Simulation summary

Q: What does MACE-MPA-0 (machine-learned potential) give for TiRhAl (space group P63/mmc)?
A: The unit cell volume (6 atoms) is 89.19 Å³.

Task: estimate the RPBE result for rocksalt titanium(IV) carbide (space group Fm-3m).
Answer: conventional cell volume (Z = 4) 83.05 Å³ and volume per atom 10.38 Å³

Q: What does MACE-MPA-0 (machine-learned potential) give for HfTiC2 (space group R-3m)?
A: The unit cell volume (hexagonal axes) is 137.5 Å³ and the number of formula units Z is 3.

Q: What does DFT (r2SCAN) give for RhPt5 (space group P4/mmm)?
A: The unit cell volume is 90.17 Å³ and the number of atoms in the cell is 6.

Q: What does DFT (r2SCAN) give for NaGaTe2 (space group I4/mcm)?
A: The volume of the unit cell (Z = 4) is 465.4 Å³.

Q: What does WC give for LuCu2 (space group Fd-3m)?
A: The cell volume V is 375.4 Å³ and the number of formula units Z is 8.

Q: What does Stillinger-Weber (force field) give for Cd3Zn3S2Se4 (space group P3m1)?
A: The unit cell volume (12 atoms) is 289.8 Å³ and the volume per atom is 24.15 Å³.

Q: What does BEEF-vdW give for rhodium aluminide (RhAl) (space group P213)?
A: The unit cell volume is 113.3 Å³ and the number of atoms in the cell is 8.

Task: estimate the PBE+D3(BJ) result for AlB2Sb3 (space group P3m1).
Answer: cell volume V 234.4 Å³ and number of atoms in the cell 12

Q: What does hybrid DFT (HSE06) give for BaZr(AsO4)2 (space group C2/m)?
A: The unit-cell volume (Z = 2) is 391.2 Å³ and the volume per atom is 16.30 Å³.

Q: What does HSE06+D3 give for SmMg2H7 (space group P41212)?
A: The cell volume (Z = 4) is 340.4 Å³.

Q: What does r2SCAN+D3(BJ) give for Ta2S (space group P4/nmm)?
A: The unit cell volume is 100.3 Å³, the number of formula units Z is 2 and the volume per atom is 16.71 Å³.